DFT results

crystal	space group	case	method	remark	result
PdSb2O6	P42/mnm	-	HSE06	-	theoretical band gap 1.16 eV
tetragonal In3 Sc2 Y1	P4/mmm	-	optB86b-vdW	doubtful: it includes the strain energy of another functional's geometry	formation energy -0.48 eV/atom
hexagonal Ga1 Zn1 Zr1	P-6m2	-	r2SCAN	-	plasma frequency 3.96 eV; rms Fermi velocity 5.26 ×10⁵ m/s; resistivity times mean free path 17.5 ×10⁻¹⁶ Ω m²; lowest plasma frequency 3.06 eV; highest plasma frequency 5.32 eV; resistivity times mean free path along best axis 10.6 ×10⁻¹⁶ Ω m²
monoclinic Ge24 Hf24 N1	Pm	nonmagnetic calculation	r2SCAN	-	density 11.38 g/cm³; cohesive energy 5.78 eV/atom; states at Fermi level 0.264 per eV per atom